HSE06 hybrid DFT run on alpha-CsPbCl3 finished: conventional cell volume (5 atoms) = 185.3 Å³